Calculated properties

* MgSe (100) on BaO (100): r2SCAN+rVV10 work of separation W_sep 0.756 J/m², shortest interatomic distance across the interface 2.27 Å, interface dipole potential 3.95 eV
* cubic BN (110) on SrBiO3 (10-1): r2SCAN+rVV10 work of separation W_sep 1.82 J/m², shortest interatomic distance across the interface 1.50 Å, interface dipole potential 2.49 eV
* Sr4As2O (001) on La2SiO5 (10-1): r2SCAN+rVV10 work of separation W_sep 0.895 J/m², shortest interatomic distance across the interface 2.37 Å, interface dipole potential -0.159 eV
* KCl (110) on As2Se3 (010): r2SCAN+rVV10 work of separation W_sep 0.256 J/m², shortest interatomic distance across the interface 3.29 Å, interface dipole potential -0.252 eV
* cubic CdS (100) on CdSnP2 (100), fit 2: r2SCAN+rVV10 ideal work of separation 2.14 J/m², shortest interatomic distance across the interface 2.45 Å
* RbDyO2 (0001) on Si (110), fit 4: r2SCAN+rVV10 work of separation W_sep 0.409 J/m², shortest interatomic distance across the interface 3.62 Å, interface dipole potential -3.60 eV
* I4/mmm Pt2Si(112) on P42/mnm CrO2(110): r2SCAN+rVV10 work of separation W_sep 1.92 J/m², shortest interatomic distance across the interface 1.67 Å, Φ(Pt2Si) − Φ(CrO2) -0.655 eV
* P4/mmm K2PdCl4(100) on Cmm2 V2MoO8(010): r2SCAN+rVV10 work of separation W_sep 0.25 J/m², shortest interatomic distance across the interface 2.65 Å
* hexagonal CdS (10-10) on BaS3 (100): r2SCAN+rVV10 work of separation W_sep 0.932 J/m², shortest interatomic distance across the interface 2.57 Å, interface dipole potential 0.345 eV
* Ga2AsP (100) [zincblende (110)] on Pb2ZrTiO6 (110) [perovskite (100)]: r2SCAN+rVV10 work of separation W_sep 0.880 J/m², shortest interatomic distance across the interface 1.87 Å, interface dipole potential 1.29 eV
* CaI2 (0001) on CdCl2 (0001): r2SCAN+rVV10 work of separation W_sep 0.149 J/m², shortest interatomic distance across the interface 3.72 Å, interface dipole potential -0.0135 eV
* P6/mmm LaGa2(10-11) on I-42d MgSiAs2(100): r2SCAN+rVV10 (remark: this method failed a lab check: work of separation) work of separation W_sep 1.63 J/m²
* I-42d AgAlSe2(101) on Pm-3m KMgF3(110): r2SCAN+rVV10 work of separation W_sep 0.79 J/m², shortest interatomic distance across the interface 1.78 Å, interface dipole potential 1.15 eV
* Pm-3m SrTiO3(110) on R3c BiFeO3(11-20): r2SCAN+rVV10 work of separation W_sep 2.69 J/m², shortest interatomic distance across the interface 1.91 Å, interface dipole potential -0.47 eV
* Cmc21 Cs2Se3(110) on Fd-3m Ge(111): r2SCAN+rVV10 work of separation W_sep 0.653 J/m², shortest interatomic distance across the interface 2.48 Å, interface dipole potential -1.95 eV
* Cmcm TiSi2(010) on R3m InSe(0001): r2SCAN+rVV10 (remark: this method failed a lab check: work of separation) work of separation W_sep 0.98 J/m²
* Mo (110)/SnO2-terminated BaSnO3 (001): r2SCAN+rVV10 (remark: this method failed its lab check) work of separation W_sep 2.55 J/m², work of adhesion (capped at twice the metal surface energy) 2.55 J/m², contact angle θ 104 degrees
* VIr3 (100) on orthorhombic BaTiO3 (010): r2SCAN+rVV10 (remark: this method failed a lab check: work of separation) work of separation W_sep 2.03 J/m²
* Pd (111)/rutile-type TiO2 (101): r2SCAN+rVV10 (remark: this method failed a lab check: a work of adhesion's change between two substrates) work of separation W_sep 1.21 J/m², work of adhesion (capped at twice the metal surface energy) 1.21 J/m², contact angle θ 111 degrees
* PtSb (10-10) on MgI2 (0001): r2SCAN+rVV10 (remark: this method failed a lab check: work of separation) work of separation W_sep 0.22 J/m²
* TiSi2 (010) (Cmcm) on Nb2O5 (111): r2SCAN+rVV10 (remark: this method failed a lab check: work of separation) work of separation W_sep 1.95 J/m²
* Au (110) on La2TiO5 (100): r2SCAN+rVV10 (remark: this method failed a lab check: work of separation) work of separation W_sep 1.18 J/m²
* RbLuSe2 (10-14) on La2SiO5 (100): r2SCAN+rVV10 work of separation W_sep 0.76 J/m², shortest interatomic distance across the interface 2.09 Å, interface dipole potential 0.86 eV
* Mg(0001) on Nb-ended NbB2(0001) (aluminium diboride structure): r2SCAN+rVV10 work of separation W_sep 3.03 J/m², work of adhesion (capped at twice the metal surface energy) 1.33 J/m², contact angle θ 0 degrees, interfacial distance 2.44 Å